| Crystal | Space group | Case | Theory | Remark | Result |
|---|---|---|---|---|---|
| K2Ni(C4O2S2)2·2H2O | P21/c | - | r2SCAN+rVV10 | - | energy separation between the two highest valence bands 0.00 eV |
| silver copper sulfide (AgCuS) | Pnma | - | r2SCAN+SOC | The undoped crystal's own electrons and holes change the coefficient by 10 μV/K or more up to 10¹⁸ per cm³ at 600 K and up to 10¹⁹ at 900 K, and the second set's often at heavier doping and lower temperature too. Those values, of which some even have their sign reversed, hang on the gap, and on giving electrons and holes the same relaxation time. r2SCAN usually makes a gap too narrow | undoped c-axis Seebeck coefficient at room temperature 82 μV/K; undoped c-axis Seebeck coefficient at 600 K 35 μV/K; undoped c-axis Seebeck coefficient at 900 K 50 μV/K |
| GdTi7C8 | Fmmm | close pair | HSEsol | doubtful: it includes the strain energy of another functional's geometry | defect–defect interaction energy (negative if attractive) -0.563 eV |
| CdGaSbS | R3m | nitrogen replacing sulfur (N_S), optimal growth conditions for forming the defect | r2SCAN+rVV10 with HSE06 band edges | - | energy of defect formation with the Fermi level at the gap centre 1.67 eV |